We ran r2SCAN+rVV10 on Cl2Se2Th [C2/m] and found that its volume of the conventional unit cell is 588.0 Å³ and its number of atoms in the cell is 20.
We ran HSE06 on Ag2BaMgPd2 [P-3m1] and found that its volume of the conventional unit cell (Z = 1) is 139.7 Å³.
We ran PBE on B2 AgLa and found that its volume of the conventional unit cell is 56.26 Å³ and its number of atoms in the cell is 2.
When D022 NbAl3 [I4/mmm] is calculated with PET-OMAD-S (machine-learned potential), the volume of the conventional unit cell is 125.2 Å³ and the number of formula units Z is 2.